Simulation summary

RhPtAgAl in F-43m | PBEsol+DMFT | electronic specific heat coefficient C_el/T 5.496 mJ/(mol K²)
Hf₂InRh₂(100) surface in P4/mbm, t_film = 3.8 Å | PBEsol+DMFT | electronic specific heat coefficient C_el/T 10.575 mJ/(mol K²)
Ir₂Nb in P1̄ | PBEsol+DMFT | electronic specific heat coefficient C_el/T 5.745 mJ/(mol K²)
TiMoSi3C5 in P3m1, +1% biaxial strain in the (0001) plane | PBEsol+DMFT | electronic specific heat coefficient C_el/T 7.06 mJ/(mol K²)
V2CrSi6 in C222 | PBEsol+DMFT | electronic specific heat coefficient C_el/T 17.442 mJ/(mol K²)
Ag₂F₈Rh in C2/m | PBEsol+DMFT | electronic specific heat coefficient C_el/T 47.51 mJ/(mol K²)
Ni2PdSn2 in P3m1, +1.5% biaxial strain in the (0001) plane | PBEsol+DMFT | electronic specific heat coefficient C_el/T 6.690 mJ/(mol K²)
rock salt NNb, keeping the HfN lattice | PBEsol+DMFT | electronic specific heat coefficient C_el/T 2.770 mJ/(mol K²) [lab value: unstrained NNb (phase not stated): Sommerfeld coefficient 2.6 mJ/(mol K²) (low-temperature specific heat)]
AuNb₂Pt in I4/mmm | PBEsol+DMFT | electronic specific heat coefficient C_el/T 6.860 mJ/(mol K²)
NbAg2 in P6/mmm | PBEsol+DMFT | electronic specific heat coefficient C_el/T 2.220 mJ/(mol K²)
CoGeTi in P6₃/mmc | PBEsol+DMFT | electronic specific heat coefficient C_el/T 8.898 mJ/(mol K²)
Mo₂Pt₂Se₅Te₃ in P3m1 | PBEsol+DMFT | electronic specific heat coefficient C_el/T 19.13 mJ/(mol K²)
Co₃Ni in I4/mmm, +2% uniaxial deformation along [110] | PBEsol+DMFT | electronic specific heat coefficient C_el/T 84.96 mJ/(mol K²)
CoHfNiSi₃ in R3m, (0001)-plane biaxial strain: +1.5% | PBEsol+DMFT | electronic specific heat coefficient C_el/T 5.196 mJ/(mol K²)
PtNi4 in I4/m, -1.5% uniaxial strain along [110] | PBEsol+DMFT | electronic specific heat coefficient C_el/T 71.65 mJ/(mol K²)
Co₅CrCu₂ in I4/mmm | PBEsol+DMFT | electronic specific heat coefficient C_el/T 66.928 mJ/(mol K²)
CrFe5Si2 in I4/mmm | PBEsol+DMFT | electronic specific heat coefficient C_el/T 44.144 mJ/(mol K²)
AsMo in P6̄m2, -3% uniaxial deformation along [0001] | PBEsol+DMFT | electronic specific heat coefficient C_el/T 2.730 mJ/(mol K²)
Al₃RuTi in P3m1 | PBEsol+DMFT | electronic specific heat coefficient C_el/T 5.740 mJ/(mol K²)
CuIn₂Ni₂ in P3̄m1, (0001)-plane biaxial strain: -1.5% | PBEsol+DMFT | electronic specific heat coefficient C_el/T 8.245 mJ/(mol K²)
AlMoSi in Fdd2 | PBEsol+DMFT | electronic specific heat coefficient C_el/T 4.608 mJ/(mol K²)
Pd₂Ti in I4/mmm | PBEsol+DMFT | electronic specific heat coefficient C_el/T 5.160 mJ/(mol K²)
Ta6Mo in I4/mmm, (001) surface, 11.5 Å film | PBEsol+DMFT | electronic specific heat coefficient C_el/T 17.388 mJ/(mol K²)
Cr₄VW₃(110) surface in P4/mmm, t_film = 4.2 Å | PBEsol+DMFT | electronic specific heat coefficient C_el/T 30.936 mJ/(mol K²)